DFT results

According to r2SCAN meta-GGA, orthorhombic Ba₄Cu₂Si₂₁ (Ama2, No. 40) has a cell volume per atom of 20 Å³/atom.